[PBEsol] Zn3P2 in Pn-3m: cell volume V = 177.2 Å³, number of formula units Z = 2
[PBE] anatase HfO2 in I4_1/amd: cell volume (12 atoms) = 166.6 Å³, volume per atom = 13.88 Å³
[r2SCAN+U] MnFe4O8 in C2/m: cell volume V (Z = 2) = 281.6 Å³
[PBEsol] HfTaB3 in Cmcm: unit cell volume = 231.2 Å³, number of atoms in the cell = 20
[r2SCAN] LaY5Sb6 in C2/m: unit cell volume = 739.9 Å³, number of formula units Z = 2, volume per atom = 30.83 Å³
[PBEsol] rhombohedral LaCuO3: volume of the unit cell (hexagonal axes, 30 atoms) = 338.1 Å³
[r2SCAN] AgMg2GaS4 in Pmn21: cell volume V (16 atoms) = 354.9 Å³
[PBEsol] Cu5ZnAl2 in Cmmm: unit cell volume (Z = 2) = 196.5 Å³
[PBEsol] HgZn3S4 in R3m: unit cell volume (hexagonal axes) = 496.0 Å³, number of formula units Z = 3
[r2SCAN+rVV10] AgScSe2 in P-3m1: unit cell volume (4 atoms) = 85.68 Å³, volume per atom = 21.42 Å³
[MACE-MPA-0 (machine-learned potential)] BaPbP in P-6m2: unit cell volume = 95.92 Å³, number of atoms in the cell = 3
[r2SCAN] ZnGa2SiN4 in Pmn2_1: volume of the conventional unit cell (16 atoms) = 173.0 Å³
[r2SCAN+rVV10] Li2PtBr5 in Cmcm: volume of the conventional unit cell = 832.6 Å³, number of atoms in the cell = 32
[r2SCAN] Ca3Sc4O9 in C2/m: volume of the conventional unit cell (Z = 2) = 388.5 Å³, volume per atom = 12.14 Å³
[PBE] BeCdSeTe in R3m: unit cell volume (hexagonal axes) = 256.8 Å³, number of formula units Z = 3
[r2SCAN+U+rVV10] BiFe3O6 in Pc: unit cell volume (80 atoms) = 892.8 Å³
[PBE+D3(BJ)] Al2TeSe in R3m: unit-cell volume (hexagonal axes) = 328.7 Å³, number of formula units Z = 3
[r2SCAN] NiAl2 in Fm-3m: unit cell volume (12 atoms) = 179.3 Å³, volume per atom = 14.94 Å³
[HSE06] CdMgTe2 in Pmm2: unit cell volume = 414.4 Å³, number of formula units Z = 3
[PET-MAD-S 1.6 (machine-learned potential)] BaCdCr2O8 in I-4m2: unit cell volume (24 atoms) = 369.1 Å³
[MACE-MPA-0 (machine-learned potential)] KNbO3 in R-3: conventional cell volume (hexagonal axes, 30 atoms) = 478.3 Å³
[PBE] NiWN2 in P-6m2: conventional cell volume (4 atoms) = 44.92 Å³, volume per atom = 11.23 Å³
[r2SCAN] BaLa2ScO5 in Immm: unit cell volume = 291.2 Å³, number of formula units Z = 2
[PBEsol] Pt2Co2GeSi3 in Pm: volume of the unit cell (8 atoms) = 108.0 Å³
[r2SCAN+U] CeHf2O6 in I4/mmm: cell volume = 209.2 Å³, number of formula units Z = 2
[r2SCAN+rVV10] ZnIn2Ga2O7 in P6_3/mmc: conventional cell volume = 284.9 Å³, number of atoms in the cell = 24
[HSEsol] Cs5AsS4F2 in Amm2: cell volume = 845.5 Å³, number of atoms in the cell = 24
[PET-OMAD-S (machine-learned potential)] Ga3AlB3N7 in R3m: cell volume (hexagonal axes) = 372.2 Å³, number of atoms in the cell = 42
[PBEsol] Li2TiO3 in Immm: volume of the unit cell (Z = 2) = 101.9 Å³
[r2SCAN] La2Fe2Se5 in Cmc2_1: unit cell volume (36 atoms) = 844.6 Å³
[r2SCAN] LiCdGa4 in P-6m2: unit cell volume = 111.6 Å³, number of atoms in the cell = 6
[r2SCAN+rVV10] Na2TlAg3Cl6 in C2/m: conventional cell volume (Z = 2) = 549.4 Å³